First-principles data

We ran revPBE+D3 on caesium manganese bromide (CsMnBr₃) in P6₃/mmc (remark: D3 may have made this false) and found that its unit-cell volume is 329.5 Å³ and its number of atoms in the cell is 10. We ran GGA-PBE on MgCdGe₂O₆ in R3 and found that its cell volume (hexagonal axes) is 327.7 Å³, its number of atoms in the cell is 30 and its volume per atom is 10.92 Å³. We ran CAM-B3LYP on Sb₂Ti₄O₁₁ in C2/m and found that its conventional cell volume is 410.3 Å³ and its number of formula units Z is 2. We ran SevenNet-0 (machine-learned potential) on α-aluminium and found that its cell volume is 65.83 Å³ and its number of atoms in the cell is 4. When Ti4InO2S in P-6m2 is calculated with r2SCAN+rVV10, the unit cell volume (8 atoms) is 106.4 Å³ and the volume per atom is 13.30 Å³. We ran r²SCAN on MoNi₃Cu₄ in P4̄m2 and found that its conventional cell volume is 93.08 Å³ and its number of atoms in the cell is 8. When Li₂CuHgF₈ in C2/m is calculated with r²SCAN, the volume of the unit cell is 281.8 Å³ and the number of formula units Z is 2. We ran r²SCAN on Cu₁₁Mg₃Al₁₉Te₃₇ in P1 and found that its unit cell volume (70 atoms) is 2050 Å³ and its volume per atom is 29.28 Å³. We ran PET-OMAD-S (machine-learned potential) on Na₃LiCl₄ in P4̄3m and found that its unit-cell volume is 214.5 Å³ and its number of formula units Z is 1. We ran r²SCAN on MgSc2SnO6 in P-6m2 and found that its cell volume (Z = 1) is 120.3 Å³ and its volume per atom is 12.03 Å³. When Ag3Cu in Pmmn is calculated with GGA-PBEsol, the volume of the unit cell is 123.4 Å³ and the number of formula units Z is 2. We ran GGA-PBE on Zn₂GeSiN₄ in Pc and found that its unit cell volume (16 atoms) is 178.2 Å³.